DFT results

1. Mg2TiNbN4 [P2/m]: r²SCAN energy above hull (E_hull) 42 meV atom⁻¹, atomisation energy per atom 5.61 eV per atom, Fermi-level density of states 0.25 per eV per atom, unenhanced Sommerfeld coefficient γ 4.72 mJ/(mol K²), crystal density 5.04 g/cm³
2. Tm4Mn4Sn7 [I4/mmm]: r²SCAN energy above hull (E_hull) 0.0 meV atom⁻¹, Fermi-level density of states 0.31 per eV per atom, unenhanced Sommerfeld coefficient γ 10.9 mJ/(mol K²), crystal density 8.63 g/cm³, net moment of the non-4f electrons 0.00 μB per formula unit
3. Y2ZnGa [Fm-3m]: r²SCAN energy above hull (E_hull) 30 meV atom⁻¹, atomisation energy per atom 3.69 eV per atom, Fermi-level density of states 0.61 per eV per atom, unenhanced Sommerfeld coefficient γ 5.76 mJ/(mol K²), crystal density 5.75 g/cm³
4. Mn2Pd8Te [Immm]: r²SCAN energy above hull (E_hull) 72 meV atom⁻¹, atomisation energy per atom 4.08 eV per atom, Fermi-level density of states 0.36 per eV per atom, unenhanced Sommerfeld coefficient γ 9.3 mJ/(mol K²), crystal density 10.13 g/cm³, energy of formation including the spin-orbit interaction -0.293 eV per atom